DFT results

TiMo8 (space group I4/mmm) | DFT (r2SCAN) | elastic stiffness constant C33 462.0 GPa | elastic stiffness constant C44 93.76 GPa | Hill-averaged Poisson ratio 0.303 | polycrystalline longitudinal elastic wave velocity vl 6.473 km s⁻¹ | shear sound speed (polycrystalline) 3.440 km s⁻¹ | Debye temperature derived from elastic moduli 457.6 K
GaBAs2 (space group P-4m2) | PBEsol+D3(BJ) | elastic stiffness constant C33 190.3 GPa | elastic stiffness constant C44 79.85 GPa | Hill-averaged Poisson ratio 0.232 | calculated Vickers hardness (empirical relation) 10.08 GPa | polycrystalline longitudinal elastic wave velocity vl 5.925 km s⁻¹ | shear sound speed (polycrystalline) 3.499 km s⁻¹
Cs2InI5 (space group P4/mmm) | DFT (LDA) | elastic stiffness constant C33 38.83 GPa | elastic stiffness constant C44 2.36 GPa | Hill-averaged Poisson ratio 0.364 | polycrystalline longitudinal elastic wave velocity vl 2.042 km s⁻¹ | shear sound speed (polycrystalline) 0.945 km s⁻¹ | Debye temperature derived from elastic moduli 88.19 K
Al3MoRu2 (space group P4/mmm), using the Ti3MoRu2 cell parameters | DFT-PBEsol | elastic stiffness constant C33 239.6 GPa | elastic stiffness constant C44 110.3 GPa | Hill-averaged Poisson ratio 0.286 | polycrystalline longitudinal elastic wave velocity vl 6.104 km s⁻¹ | shear sound speed (polycrystalline) 3.342 km s⁻¹ | Debye temperature derived from elastic moduli 455.0 K